Ba$_3$Al$_3$N$_5$ (C2/c), temperature: 300; PBEsol; share of the heat-carrying phonons' scattering that is by four-phonon collisions at 300 K by the Boltzmann equation in PBEsol 10.4 %; free path beyond which half of the heat is carried at 300 K by the Boltzmann equation in PBEsol 5.6 nm
cubic perovskite strontium ferrate(IV) (Pm$\bar{3}$m), under biaxial strain of +3% in the (110) plane; PBEsol; lowest optical phonon at the zone centre (negative if imaginary) 126.2 cm⁻¹
Sc$_4$Cu$_3$Al (P4/mmm); r²SCAN; shear modulus 47.0 GPa; Young's modulus 120 GPa; Poisson ratio 0.28; density 4.67 g/cm³; hydrostatic bulk modulus 90.7 GPa; universal anisotropy index 0.77
Bi3O4F (P2/c); r²SCAN; elastic constant (C44) 9.8 GPa; elastic constant (C55) 22.6 GPa; elastic constant (C66) 18.9 GPa; elastic constant (C15) 0.8 GPa; elastic constant (C25) 5.9 GPa; elastic constant (C35) -8.6 GPa
ordered Hf$_{0.5}$Ti$_{2.5}$Ga$_2$ (P4/m); LDA (remark: doubtful: it includes the strain energy of another functional's geometry); formation energy -0.44 eV per atom
melt-quenched amorphous HfTaO$_x$ (Hf:Ta = 65:35); r²SCAN+rVV10 (remark: a learned potential made the glass); Cahill-Pohl minimum thermal conductivity at 300 K 0.88 W/(m K); Cahill-Pohl minimum thermal conductivity at high temperature 0.96 W/(m K); longitudinal speed of sound 4.46 km/s; transverse speed of sound 2.40 km/s
TaWS$_2$Se$_2$ (P3m1), neutral S-on-W antisite, 24 atoms per supercell, pure elements as reference; rev-vdW-DF2; formation energy 5.23 eV
La$_{10}$Tc$_2$Br$_{15}$ (P$\bar{1}$); r²SCAN+rVV10; other spins edge below the valence band top 0.06 eV; other spins edge above the conduction band bottom 0.02 eV
rhombohedral TlSbTe$_2$(11$\bar{2}$0) on a tetragonal SnO$_2$(100) substrate; r²SCAN+rVV10; work of separation 0.892 J/m²; shortest distance across 2.07 Å; interface dipole -1.52 eV
SrAg$_2$TeSe (P3m1); r²SCAN+rVV10; energy above hull 82 meV/atom; cohesive energy 3.62 eV/atom; density 6.37 g/cm³; formation energy with spin-orbit coupling -0.916 eV/atom
Ti$_3$CrIr$_2$ (Cmmm); r²SCAN; unscreened plasma energy of free electrons 3.01 eV; least unscreened plasma energy over polarisations 2.79 eV; lowest plasmon 12.46 eV; sunlight absorbed by an opaque piece 40 %; daylight through a 10 nm film 11 %; width of hyperbolic range 0.00 eV
Li$_2$SnSe$_3$ (Cc), (110) surface; r²SCAN; surface energy 0.32 J/m²
TlInGeF6 (P3m1); r²SCAN; electron density of states mass 0.87 m_e; effective density of conduction states at 300 K 2.1e+19 per cm³; distance to the next conduction band 1.60 eV; hole mass 3.1 m_e; hole density of states mass 6.2 m_e; effective density of valence states at 300 K 3.9e+20 per cm³
MgZr$_2$Al (P4/mmm); r²SCAN; elastic Debye temperature 360.9 K
RbOH·H$_2$O (Cmc2$_1$), conduction electrons; r²SCAN + SOC; highest power factor over relaxation time (300 K) 2.8 ×10¹⁰ W/(m K² s); highest power factor over relaxation time (600 K) 7.8 ×10¹⁰ W/(m K² s); highest power factor over relaxation time (900 K) 14 ×10¹⁰ W/(m K² s)
orthorhombic CaAg(001) on an antifluorite Ir$_2$P(110) substrate; r²SCAN+rVV10; work of separation 2.93 J/m²; shortest distance across 2.83 Å; contact potential -1.90 eV
TaO(PO4) (P4/n), at 600 K; r²SCAN; lattice thermal conductivity within one 100 nm grain (a) 4.5 W/(m K); lattice thermal conductivity within one 100 nm grain (b) 4.5 W/(m K); lattice thermal conductivity within one 100 nm grain (c) 4.2 W/(m K)
Ni$_2$Pt$_2$Cu$_3$ (C2/m); r²SCAN; field gradient Vzz (Ni) -1.71 ×10²¹ V/m²; quadrupole coupling size (Ni) 6.71 MHz; highest NQR line (Ni) 3.46 MHz
Sc$_3$Co$_2$Si$_4$ (C2/m); r²SCAN; interband ε2 (3 eV) 12; interband ε2 (5 eV) 9.8
ordered In$_{0.5}$Ga$_{0.25}$Al$_{0.25}$Te (C2); r²SCAN+rVV10 shifted to the HSE06 gap; refractive index at long wavelengths 3.75; electronic permittivity 14.1; refractive index at 589 nm 3.89; birefringence at long wavelengths 1.061; birefringence at 589 nm 0.448; onset of direct absorption at 1 per μm 0.95 eV
dicobalt nitride (Pnnm); AM05; density of states within about 0.2 eV of the Fermi level 0.911 states/eV per atom
Y$_2$MoO$_6$ (C2/c), O 1s core-level photoemission; HSE06; binding energy from the valence band top 527.12 eV
LaYNi$_2$Si$_2$ (P$\bar{3}$m1); r²SCAN; unscreened plasma energy of free electrons 4.46 eV; least unscreened plasma energy over polarisations 2.81 eV; lowest plasmon 14.39 eV; plasmonic quality −ε1/ε2 at 633 nm 0.51; sunlight absorbed by an opaque piece 39 %; daylight through a 10 nm film 41 %
NiSi$_2$/6H-SiC(000$\bar{1}$); r²SCAN with HSE06 band edges (remark: this method failed its lab check); electron barrier 1.08 eV; hole barrier 1.83 eV [measured: NiSi2 on SiC (6H): Schottky barrier for electrons 0.4 eV (300 K, n-type, I-V)]
calcium borophosphate (P3$_1$21), (10$\bar{1}$0) surface, terminated by O (out of CaO), with O, P, Ca (out of CaO) and O beneath; r²SCAN; surface energy 0.73 J/m²
Ba$_3$CaBi$_2$O$_9$ (P$\bar{3}$m1); r²SCAN (remark: has imaginary modes; without LO-TO splitting); highest zone-center phonon frequency 708 cm⁻¹
NiAgAl$_2$ (Fm$\bar{3}$m); r²SCAN; calculated band gap 0.00 eV
NaNdCu2F8 (I422); r²SCAN; distance to the next valence band of its spin 0.00 eV
C2S7Cl6 (P-1); r²SCAN+D4; density 2.01 g/cm³; energy above competing phases 99 meV/atom
BiSiF7 (P21), electrons; HSE06 + SOC (remark: The electrons are so heavy that they may hop rather than move in bands, which the calculation assumes); Seebeck coefficient at 600 K (doping 1e+18 per cm³) -776 μV/K; Seebeck coefficient at 600 K (doping 1e+19 per cm³) -578 μV/K; Seebeck coefficient at 600 K (doping 1e+20 per cm³) -379 μV/K; Seebeck coefficient at 600 K (doping 1e+21 per cm³) -182 μV/K
SrPr$_3$Ir$_2$Ge$_6$ (P6/mmm); r²SCAN; bulk modulus 85 GPa
RaBiSbO6 (C2); PBEsol; mean electron effective mass 0.42 electron masses